Simulation summary

formula	space group	system	functional	remark	result
ordered HgSe$_{0.25}$S$_{0.75}$	Pmn2$_1$	-	r2SCAN+SOC	The undoped crystal's own electrons and holes change the coefficient by 10 μV/K or more up to 10¹⁹ per cm³ at 300 K, up to 10²⁰ at 600 K and up to 10²⁰ at 900 K, and the second set's often at heavier doping and lower temperature too. Those values, of which some even have their sign reversed, hang on the overlap, and on giving electrons and holes the same relaxation time. r2SCAN can close a real gap	undoped conductivity over relaxation time (c, 300 K) 0.66 ×10¹⁸ per Ω m s; undoped conductivity over relaxation time (c, 600 K) 1.8 ×10¹⁸ per Ω m s; undoped conductivity over relaxation time (c, 900 K) 3.3 ×10¹⁸ per Ω m s
TaVGaC	P6$_3$/mmc	substitutionally disordered alloy	r2SCAN meta-GGA	-	mixing energy 22.2 meV/atom; interaction parameter 0.177 eV per shared site; density 9.96 g/cm³; volume above Vegard's law 1.1 %